Calculated properties

## β-HgCrO4
r²SCAN results
Fröhlich electron–LO-phonon coupling constant α for the conduction band: 3.40
binding energy of the large electron polaron: 145.3 meV
hole Fröhlich coupling constant α: 2.92
binding energy of the large hole polaron: 119.6 meV
average LO phonon energy: 39 meV
high-frequency relative permittivity used in polaron modelling: 4.66

## TaMoN (P3m1), using the HfMoN cell parameters
r²SCAN results
(ρλ)_ab: 7.829 10⁻¹⁶ Ω m²
ρλ along the c-axis: 6.567 10⁻¹⁶ Ω m²

## Np2GeSe (R-3m)
r²SCAN results
maximum atomic magnetic moment μ_max: 3.72 μB
magnetic polarization J: 0.00 T
magnitude of the spin polarization at the Fermi level: 0.0 %

## RbBi (P212121)
HSE06+D3 results
average volume per atom: 41.1 A^3/atom

## CaTmNiGe3 (P6/mmm)
r²SCAN results
remark: 4f moments left out
net magnetization: 0.00 Bohr magnetons per atom

## PrMgCo4 (F-43m)
r²SCAN results
remark: 4f moments left out
maximum atomic magnetic moment μ_max: 1.72 μB
magnetic polarization J: 0.72 T
magnitude of the spin polarization at the Fermi level: 65 %
lowest energy among non-FM spin configurations, referenced to FM: 37 meV per magnetic atom

## BaSrTi2O6 (Pmma), 2 + 2 superlattice
rigid-ion Morse (force field) results
average volume per atom: 12.4 A^3/atom

## LaAlH6 (R-3m), temperature: 300, doping: 19
r2SCAN's bands with HSE06's correction to the gap (with spin-orbit coupling) results
calculated signed energy gap E_g including SOC (negative for overlapping bands): 3.38 eV

## TiNbC2 (R-3m), V_Nb^0, 28-atom cell, chemical potentials of the pure elements
PET-OMAD-S (machine-learned potential) results
defect formation energy: 6.62 eV

## CaIr2O6 (P-31m)
GGA-PBE results
mass per unit volume: 7.25 g/cm³
crystal binding energy relative to isolated atoms: 5.19 eV/atom

## SrSnP (P4/nmm)
r²SCAN results
ΔH_f: -0.87 eV/atom

## half-Heusler TiPtGe (F-43m)
optB88-vdW results
average volume per atom: 18.0 A^3/atom